Simulation summary

Formula  Symmetry  Method  Total magnetic moment [μB/formula unit]
Ba2TiSnO6  Fm-3m  HSE06  0.00